First-principles data

Pb2Bi2S5, sheet, two layers, parallel, S over Bi | rev-vdW-DF2 | binding energy of the two layers 0.263 J/m²
InSb₂Te₄, two-dimensional (2D) nanosheet, two layers, turned 180°, Te over Te | r²SCAN+D3(BJ) | binding energy of the two layers 0.211 J/m²